DFT results

Compound & Symmetry & System & Method & Result \\
\hline
tungsten & Pm$\bar{3}$n, No. 223 & substitutional Pb dopant (12-fold site), 1 in every 32 substituted & MACE-MPA-0 (machine-learned potential) & substitutional energy 2.7 eV \\
Ba2 Cu1 N1 Se1 & P4/mmm, No. 123 & - & HSE06 & E$_f$ -1.0 eV/atom \\